Simulation summary

| Formula | Space group | Case | Method | Surface V_O formation energy [eV] |
|---|---|---|---|---|
| LiPbCoO4 | Imma | element: O, face: (1 1 0) | r2SCAN+U | 1.02 |
| murdochite-type Ni6MnO8 | Fm-3m | - | r2SCAN+U | 3.58 |
| johachidolite CaAlB₃O₇ | - | - | r2SCAN | 6.58 |